DFT results

| crystal | symmetry | method | result |
|---|---|---|---|
| tetragonal NiPdPtSn | P4/nmm | r2SCAN meta-GGA | conventional cell volume (8 atoms) 120.4 Å³ |
| L12 Cu3Al | Pm-3m | r2SCAN meta-GGA | conventional cell volume (Z = 1) 48.39 Å³ |